Computed values

We ran r2SCAN+rVV10 on osarsite (OsAsS) in P21/c and found that its volume of the conventional unit cell is 195.2 Å³ and its number of formula units Z is 4. We ran r2SCAN+rVV10 on monoclinic W$_{4}$TeSe$_{7}$ in Cm and found that its volume of the conventional unit cell is 511.8 Å³ and its number of formula units Z is 2. We ran DFT (PBE) on CuZn2O3 in P63mc and found that its volume of the conventional unit cell (Z = 2) is 146.4 Å³. When monoclinic Ba$_{2}$GeO$_{2}$Te$_{2}$ in P2$_{1}$/m is calculated with DFT (r2SCAN), the volume of the conventional unit cell is 372.5 Å³, the number of atoms in the cell is 14 and the volume per atom is 26.61 Å³. When trigonal Te is calculated with CHGNet 0.3.0 (machine-learned potential) (remark: doubtful: it relaxed to a cell whose proportions differ from the given one's by over 8%), the volume of the conventional unit cell (3 atoms) is 114.8 Å³ and the volume per atom is 38.25 Å³. When rock-salt YAs in Fm$\bar{3}$m is calculated with DFT (r2SCAN), the volume of the conventional unit cell (Z = 4) is 197.5 Å³ and the volume per atom is 24.69 Å³. We ran DFT (r2SCAN) on Na2Ba2Au12Ga3 in C2/m and found that its volume of the conventional unit cell (Z = 2) is 774.1 Å³. We ran DFT (r2SCAN) on Zr5Ir6Zn in Immm and found that its volume of the conventional unit cell is 408.7 Å³, its number of formula units Z is 2 and its volume per atom is 17.03 Å³. We ran DFT (PBEsol) on pyrite-type SnO2 in Pa-3 and found that its volume of the conventional unit cell is 134.0 Å³ and its number of formula units Z is 4. When defect chalcopyrite ZnAl$_{2}$Se$_{4}$ is calculated with DFT (PBEsol), the volume of the conventional unit cell (14 atoms) is 330.0 Å³. We ran DFT (PBEsol) on cubic Ba$_{4}$Al$_{6}$O$_{13}$ in I$\bar{4}$3m and found that its volume of the conventional unit cell is 801.8 Å³ and its number of formula units Z is 2. We ran r2SCAN+rVV10 on Li3GaBr4 in Pm-3m and found that its volume of the conventional unit cell is 186.9 Å³ and its number of formula units Z is 1. We ran DFT (PBEsol) on cubic NaAg$_{3}$TiTe$_{4}$ in P$\bar{4}$3m and found that its volume of the conventional unit cell is 273.4 Å³ and its number of formula units Z is 1. When MgZnO2 in I41/amd is calculated with DFT (PBEsol), the volume of the conventional unit cell (16 atoms) is 152.8 Å³ and the volume per atom is 9.547 Å³. We ran DFT (r2SCAN) on Zn2SiAs3 in Imm2 and found that its volume of the conventional unit cell is 258.1 Å³ and its number of atoms in the cell is 12. We ran DFT (PBEsol) on orthorhombic SnWO$_{5}$ in Amm2 and found that its volume of the conventional unit cell is 195.7 Å³ and its number of formula units Z is 2. When ScVO3 in Pnma is calculated with r2SCAN+U, the volume of the conventional unit cell is 206.6 Å³ and the number of formula units Z is 4. We ran PET-MAD-S 1.6 (machine-learned potential) on cubic Li$_{2}$CuSb in Fm$\bar{3}$m and found that its volume of the conventional unit cell is 251.7 Å³ and its number of atoms in the cell is 16. When V6PdPt in Pm-3 is calculated with DFT (r2SCAN), the volume of the conventional unit cell is 109.7 Å³ and the number of atoms in the cell is 8. When hexagonal VAs in P6$_{3}$/mmc is calculated with r2SCAN+rVV10, the volume of the conventional unit cell (Z = 4) is 132.1 Å³. When trigonal Pd2AuTe6 in P-31m, no. 162 is calculated with DFT (PBEsol), the volume of the conventional unit cell is 218.9 Å³ and the number of atoms in the cell is 9. When cubic BeHg$_{3}$S$_{4}$ in P$\bar{4}$3m is calculated with DFT (PBEsol), the volume of the conventional unit cell is 176.4 Å³ and the number of formula units Z is 1. We ran DFT (r2SCAN) on tetragonal ScTi$_{4}$Ni$_{5}$ in P4/mmm and found that its volume of the conventional unit cell (10 atoms) is 139.1 Å³. When Bi2Nb3S6 in P63/mcm is calculated with DFT (r2SCAN), the volume of the conventional unit cell is 502.9 Å³ and the number of atoms in the cell is 22. We ran MACE-MPA-0+D3(BJ) (machine-learned potential) on tetragonal KAlSe$_{2}$ in I$\bar{4}$2d and found that its volume of the conventional unit cell (16 atoms) is 441.8 Å³ and its volume per atom is 27.61 Å³. We ran DFT (r2SCAN) on monoclinic Pd$_{2}$In in C2/m and found that its volume of the conventional unit cell (12 atoms) is 197.9 Å³ and its volume per atom is 16.49 Å³. When YTeBr in Pmmn is calculated with DFT-LDA, the volume of the conventional unit cell (Z = 2) is 193.3 Å³. When orthorhombic KFeO$_{2}$ in Pbca is calculated with PBE+U, the volume of the conventional unit cell is 1048 Å³ and the number of atoms in the cell is 64. We ran MS2 on AgAsSe2 in R-3m and found that its volume of the conventional unit cell (hexagonal axes) is 249.7 Å³, its number of atoms in the cell is 12 and its volume per atom is 20.81 Å³. When orthorhombic Ba$_{4}$B$_{11}$O$_{20}$F in Cmc2$_{1}$ is calculated with vdW-DF2, the volume of the conventional unit cell is 1839 Å³ and the number of atoms in the cell is 144. We ran DFT (r2SCAN) on cubic TiCo$_{2}$Ga in Fm$\bar{3}$m and found that its volume of the conventional unit cell (16 atoms) is 194.3 Å³. When orthorhombic Cs$_{4}$Ba$_{3}$SrAs$_{2}$Sb$_{2}$ in Fmm2 is calculated with DFT (r2SCAN), the volume of the conventional unit cell (48 atoms) is 2327 Å³.